the (11-20) ZnAl<sub>10</sub>O<sub>16</sub> surface in R3m was studied in band alignment in G0W0 (on r²SCAN's bands), where its E<sub>vac</sub> − E<sub>VBM</sub> (G0W0, lowest-energy surface) equals 9.35 eV and its E<sub>vac</sub> − E<sub>CBM</sub> (G0W0, most stable face) equals 1.39 eV.